[PET-MAD-S 1.6 (machine-learned potential)] tetragonal intermetallic YAuZnAl2 in I4mm: lowest optical phonon frequency at Γ (imaginary shown as negative) = 79.37 cm-1
[HSE06 hybrid DFT] cubic BaZrO3 in Pm-3m: K0 = 165 GPa